First-principles data

We ran GGA-PBEsol on KRbTlI3 [C2/c] and found that its cell volume V (24 atoms) is 1056 Å³.
We ran r²SCAN on BaInGa [P4/nmm] and found that its cell volume V (6 atoms) is 184.6 Å³.
We ran HSE on Hf₃MoSi₂ [P2/m] and found that its cell volume V (6 atoms) is 104.7 Å³.
We ran GAM on Ta₅W [P4/mmm] and found that its cell volume V (6 atoms) is 107.2 Å³.
We ran LDA on Sn₃N₂P₂ [P2₁/m] and found that its cell volume V (Z = 2) is 288.9 Å³.
When Ag₃BrI₂ [Imm2] is calculated with PET-OMAD-S (machine-learned potential), the cell volume V is 385.2 Å³, the number of atoms in the cell is 12 and the volume per atom is 32.10 Å³.
We ran r²SCAN+rVV10 on Tl₃Ce₂BiSe₆ [C2/m] and found that its cell volume V (Z = 2) is 732.2 Å³.
We ran GAM on tungsten triselenide [Im-3] and found that its cell volume V (32 atoms) is 761.0 Å³.